Calculated properties

[DD-r²SCANH] trigonal Ba2SH2 (P-3m1), pressurized to 3 GPa: theoretical direct band gap = 4.139 eV
[DFT (r2SCAN)] orthorhombic RbAgH2Cl4 (I222): m_e* = 0.48 m_e
[DFT-PBEsol] rhombohedral In3Sn2PbSb3 (R3): longitudinal sound speed in the polycrystalline material = 3.003 km/s, polycrystalline shear wave velocity = 1.575 km/s, Debye temperature Θ_D from the average sound velocity = 171.3 K
[HSE06+D3] monoclinic Pt2S3Se (P2/m), free-standing 2D crystal, 1 monolayer: cleavage energy = 0.33 J/m²
[DFT (r2SCAN)] monoclinic Na2MgPt2O6 (C2/m): effective electron mass at 15° to the [10−1] direction = 1.5 m_e, effective mass of electrons along the crystallographic b axis = 1.5 m_e, effective electron mass at 11° to the [101] direction = 3.6 m_e
[GFN1-xTB (tight binding)] orthorhombic Sn3Ge2 (Imm2): Hill shear modulus = 18.39 GPa, polycrystalline Young's modulus (Hill) = 50.34 GPa, Poisson's ratio from the Hill-averaged bulk and shear moduli = 0.369, empirical Vickers hardness estimate = 2.776 GPa, longitudinal sound speed in the polycrystalline material = 3.954 km/s, polycrystalline shear wave velocity = 1.802 km/s
[r²SCAN-L] AgSbSe (Pmn21): density of states N(E) averaged over approximately E_F ± 0.2 eV = 0.355 states/eV per atom
[DFT (r2SCAN)] rhombohedral Na3Sm3HfS8 (R-3m): m_n* parallel to the (001) plane = 0.46 m_e, m_e* along c = 2.0 m_e